With r2SCAN+U, we obtain for rhombohedral FeAl(BO3)2 [No. 148] a highest phonon frequency of 1394 cm-1, a highest longitudinal phonon frequency at gamma of 1394 cm-1, a mean phonon frequency of 578 cm-1, a Debye temperature of the mean phonon frequency of 1109 K, a widest phonon gap of 282 cm-1 and a zero point energy of 107.5 meV/atom.